Simulation summary

According to r2SCAN, TiSi2O6 [C2] has a cell volume (18 atoms) of 258.1 Å³. According to PBE+D3, HgZn2SeTe2 [P3m1, no. 156] has a volume of the unit cell of 170.7 Å³, a number of formula units Z of 1 and a volume per atom of 28.45 Å³. At the PET-OMAD-S (machine-learned potential) level, rock-salt AgI shows a volume of the conventional unit cell (8 atoms) of 214.5 Å³ and a volume per atom of 26.82 Å³. At the PBEsol level, CuIrRu8Ni6 [C2/m, no. 12] shows a unit cell volume (Z = 2) of 394.9 Å³ and a volume per atom of 12.34 Å³. According to PBEsol, Au3Ge [Pm-3m, no. 221] has a conventional cell volume of 69.26 Å³ and a number of formula units Z of 1. According to r²SCAN+rVV10, PrAsTe [Pnma] has a conventional cell volume of 331.6 Å³ and a number of formula units Z of 4. According to mBEEF, Ca2STe [R3m, no. 160] has a volume of the unit cell (hexagonal axes) of 457.9 Å³ and a number of formula units Z of 3. According to PBEsol, NdCo2B2 [I4/mmm, no. 139] has a volume of the conventional unit cell (10 atoms) of 120.3 Å³. At the SevenNet-l3i5 (machine-learned potential) level, CoNi2IrAl4 [Pmmm] shows a cell volume V (8 atoms) of 100.1 Å³. At the MACE-MPA-0 (machine-learned potential) level, MgTaCo4Ga2 [P4/mmm, no. 123] shows a volume of the unit cell (8 atoms) of 102.7 Å³. According to r²SCAN+D3(BJ), AgH4WNTe4 [I-4, no. 82] has a unit cell volume (Z = 2) of 475.6 Å³ and a volume per atom of 21.62 Å³. According to r2SCAN, Hg5SeTe4 [Imm2, no. 44] has a unit-cell volume of 684.7 Å³, a number of formula units Z of 2 and a volume per atom of 34.23 Å³. At the r²SCAN+D3(BJ) level, ZnAt2 [P42/nmc, no. 137] shows a conventional cell volume (6 atoms) of 235.4 Å³. According to PBE, SmZn4 [C2/m] has a unit cell volume of 542.4 Å³ and a number of atoms in the cell of 30. At the LDA level, YFeB [P4/nmm, no. 129] (remark: doubtful) shows a unit-cell volume (6 atoms) of 90.60 Å³. According to EAM (force field), CuAl2-type Ta2Ni [I4/mcm] has a volume of the conventional unit cell of 185.2 Å³ and a number of atoms in the cell of 12. At the LAK level, LuSiO [R-3m] shows a volume of the conventional unit cell (hexagonal axes) of 298.9 Å³ and a number of formula units Z of 6. At the PBE level, LaYSc2O6 [R32, no. 155] shows a cell volume (hexagonal axes, 30 atoms) of 393.5 Å³. At the PET-OMat-S (machine-learned potential) level, MnCoFeNi5 [P4/mmm] shows a cell volume of 88.75 Å³, a number of formula units Z of 1 and a volume per atom of 11.09 Å³. According to PET-MAD-S 1.6 (machine-learned potential), Ag2CuIn [Pmm2, no. 25] has a cell volume V (Z = 2) of 134.6 Å³. At the r2SCAN level, Sr3NBi [Pm-3m] shows a cell volume V of 143.1 Å³, a number of atoms in the cell of 5 and a volume per atom of 28.61 Å³. At the rVV10 level, W3TaGeSi7 [P4mm, no. 99] shows a volume of the conventional unit cell (Z = 1) of 172.6 Å³. According to r2SCAN, Ag2LiAsTe2Se2 [C2, no. 5] has a unit-cell volume of 447.6 Å³ and a number of formula units Z of 2. At the r²SCAN+D3(BJ) level, Sn3PtS4Se2Te2 [Cm, no. 8] shows a cell volume V (Z = 2) of 601.3 Å³.